DFT results

Task: estimate the r²SCAN+rVV10 result for NaCu2TaSe4 [P-42m].
Answer: mean electron mass 1.00 m_e

Q: What does r²SCAN+rVV10 give for RbTl2InCl4 [P2/m]?
A: The mean electron mass is 0.41 m_e.

Q: What does DFT-r2SCAN give for BaNdCuO2(BO3) [P4bm]?
A: The mean electron mass is 1.00 m_e.

Q: What does LDA (VWN) give for PbTaNO2 [P4/mmm] (remark: doubtful)?
A: The mean electron mass is 0.45 m_e.

Q: What does DFT-r2SCAN give for Ta2FeRuAs2 [Pm]?
A: The mean electron mass is 0.34 m_e.

Task: estimate the DFT-r2SCAN result for NdTeF [P4/nmm].
Answer: mean electron mass 0.38 m_e

Q: What does DFT-r2SCAN give for Ba2Sc2Cu2TeSe5 [Amm2]?
A: The mean electron mass is 0.72 m_e.

Task: estimate the DFT-r2SCAN result for aluminum vanadate [Fd-3m].
Answer: mean electron mass 2.87 m_e

Q: What does r²SCAN+rVV10 give for C3H12GaP [P21/m]?
A: The mean electron mass is 0.72 m_e.

Task: estimate the DFT-HSE06 result for FePSe [P21/c] (+1.5% uniaxial strain along [001]).
Answer: mean electron mass 2.50 m_e

Q: What does r²SCAN+rVV10 give for C8H11N5 [P-1]?
A: The mean electron mass is 20.00 m_e.

Q: What does DFT-r2SCAN give for full-Heusler Fe2TiGe (remark: doubtful)?
A: The mean electron mass is 1.42 m_e.